Calculations on Ce2O2S [P-3m1] with r²SCAN yield a net spin moment of 0.4 μB per atom.
With r²SCAN, we obtain for tetragonal SnSc₄Se₃ [I4/mmm, #139] an ε″ (interband, 0.5 eV) of 13, an ε″ (interband, 0.75 eV) of 6.1, an ε″ (interband, 1 eV) of 6.6, an ε″ (interband, 1.25 eV) of 6.6, an ε″ (interband, 1.5 eV) of 8.0 and an ε″ (interband, 2 eV) of 11.
With HSE06 with spin–orbit coupling, we obtain for valence-band holes in monoclinic In₂ZnAg₂S₅ [Cm, #8] a thermopower S with 1e+18 carriers/cm³ at 600 K of 596 μV K⁻¹, a thermopower S with 1e+19 carriers/cm³ at 600 K of 397 μV K⁻¹, a thermopower S with 1e+20 carriers/cm³ at 600 K of 201 μV K⁻¹ and a thermopower S with 1e+21 carriers/cm³ at 600 K of 47 μV K⁻¹.
Calculations on tetragonal ordered MgSn₀.₅Ge₀.₅N₂ [I4̄2m, #121] with r²SCAN yield a ΔH_f of -0.6 eV/atom.